- Ta2WSi6 in C222: DFT-PBEsol formation energy -0.51 eV/atom
- Cu$_{2}$In$_{2}$O$_{5}$ in Pna2$_{1}$: DFT-r2SCAN specific heat at 300 K 0.414 J/(g K)
- Ce$_{3}$Ni$_{6}$Si$_{2}$ in Im-3m: DFT-r2SCAN reflectance (450 nm) 56 %, reflectance (550 nm) 56 %, reflectance (633 nm) 63 %, reflectance (650 nm) 63 %
- DyZn2 in Imma: DFT-r2SCAN permittivity at 633 nm (ε1) -6.7, permittivity at 633 nm (ε2) 13
- Sr2MnTeO6 in I4/m, (101) surface, ending in half a plane of Mn over O: r2SCAN+U calculated gap at face 1.14 eV
- Li$_{2}$HPO$_{3}$·H$_{2}$O in P2$_{1}$/c: DFT-HSE06 calculated least direct gap 7.92 eV, calculated band gap with spin-orbit coupling 7.92 eV
- PaCl$_{4}$ (101) surface in I4$_{1}$/amd, Cl-terminated, with Cl and 2 Cl beneath: r2SCAN+rVV10 filled surface states above valence top 0.23 eV, empty surface states below conduction bottom 0.14 eV, tensile surface stress averaged over directions 0.3 N/m
- ScHfRuGa in P4mm: DFT-r2SCAN interband ε2 (0.5 eV) 19, interband ε2 (0.75 eV) 21, interband ε2 (1 eV) 24, interband ε2 (1.25 eV) 28, interband ε2 (1.5 eV) 33, interband ε2 (2 eV) 25
- amorphous SiO$_{2}$/largely crystalline HfO$_{2}$ with a mixed oxide layer of 75% Sr and 25% Nd: r2SCAN with HSE06's opening (remark: a learned potential made the glass; 4f levels left out) calculated slab gap 4.764 eV
- CrRh$_{6}$Ga$_{5}$ in Cmmm: DFT-r2SCAN field gradient Vzz (Cr) 1.26 ×10²¹ V/m², field gradient's asymmetry (Cr) 0.41, quadrupole coupling size (Cr) 4.55 MHz, highest NQR line (Cr) 2.34 MHz
- Ba3Sr9Al4O16F4 in P422: DFT-r2SCAN rms displacement at 298 K (Ba, c) 0.075 Å, rms displacement at 298 K (Ba, perpendicular to c) 0.084 Å, rms displacement at 298 K (Sr, c) 0.078 Å, rms displacement at 298 K (Sr, perpendicular to c) 0.079 Å, rms displacement at 298 K (Al, c) 0.059 Å, rms displacement at 298 K (Al, perpendicular to c) 0.069 Å
- Zr$_{3}$NbC$_{4}$ (01-18) surface in R-3m: DFT-r2SCAN work function 3.68 eV
- Sc$_{4}$SbPSe$_{2}$ in P2/m: DFT-r2SCAN mean Bader charge (Sc) 1.63 e, mean Bader charge (Sb) -1.61 e, mean Bader charge (P) -1.96 e, mean Bader charge (Se) -1.47 e
- MgHf$_{2}$O$_{5}$ in Cmcm, mobile electrons: r2SCAN + SOC Seebeck coefficient at 300 K (doping 1e+18 per cm³) -469 μV/K, Seebeck coefficient at 300 K (doping 1e+19 per cm³) -284 μV/K, Seebeck coefficient at 300 K (doping 1e+20 per cm³) -158 μV/K, Seebeck coefficient at 300 K (doping 1e+21 per cm³) -59 μV/K
- SmScS3 in Pnma: DFT-r2SCAN volume 21.9 Å³/atom
- Mn5Zn in Cmmm, on the lattice of Mn5Al: PBEsol+DMFT largest lasting moment of a d shell in the paramagnet 2.611 μB, largest instantaneous moment of a d shell 3.031 μB